DFT results

Crystal	Space group	Case	Functional	Tensile surface stress averaged over directions [N/m]
(1 1 2)-oriented CaGa4 surface	#139	terminated by Ga over CaGa2	r2SCAN	2.6